Formula	Space group	Theory	Result
V(C$_4$O$_4$)(OH)·3H$_2$O	P-1, no. 2	r2SCAN+U+rVV10	cell volume V 376.8 Å³; number of atoms in the cell 40
face-centered cubic platinum	-	vdW-DF2	cell volume 69.83 Å³; number of atoms in the cell 4
La$_9$Ni$_5$O$_{19}$	P4/mmm, no. 123	r2SCAN meta-GGA	cell volume (33 atoms) 430.3 Å³
C$_{16}$H$_{15}$NOS	Cc, no. 9	r2SCAN+rVV10	volume of the conventional unit cell (Z = 4) 1251 Å³
matlockite-type BaFCl	-	PET-MAD-S 1.6 (machine-learned potential)	unit cell volume (6 atoms) 140.7 Å³
Ge$_3$Si	I-42d, no. 122	HSE06 hybrid DFT	conventional cell volume 354.3 Å³; number of formula units Z 4
In$_2$BP$_2$Sb	P3m1, no. 156	vdW-DF-cx	unit cell volume 143.1 Å³; number of formula units Z 1; volume per atom 23.84 Å³
Pb$_2$YBiO$_6$	P4/mmm, no. 123	DFT (PBE)	conventional cell volume 160.1 Å³; number of atoms in the cell 10; volume per atom 16.01 Å³
Ca$_5$(BO$_3$)$_3$F	Cm, no. 8	HSE06 hybrid DFT	unit-cell volume (36 atoms) 454.7 Å³; volume per atom 12.63 Å³
Ag2CuSn	Pm	DFT (PBE)	volume of the conventional unit cell (Z = 4) 286.7 Å³; volume per atom 17.92 Å³
PbTiO$_4$	P2/c, no. 13	r2SCAN+rVV10	cell volume V 140.9 Å³; number of atoms in the cell 12
NiPt$_2$	P-3m1, no. 164	r2SCAN meta-GGA	cell volume 42.39 Å³; number of atoms in the cell 3
AgCdBr$_3$	P2$_1$/m, no. 11	r2SCAN+rVV10	volume of the conventional unit cell 271.0 Å³; number of atoms in the cell 10
Ca4MgZn2	R-3m	r2SCAN meta-GGA	volume of the conventional unit cell (hexagonal axes, 21 atoms) 615.1 Å³
SrCaZnBi$_2$	Cmc2$_1$, no. 36	HISS	unit-cell volume 629.9 Å³; number of formula units Z 4
Hf$_2$Ti$_2$O	P-3m1, no. 164	HSE06 hybrid DFT	unit cell volume (5 atoms) 82.20 Å³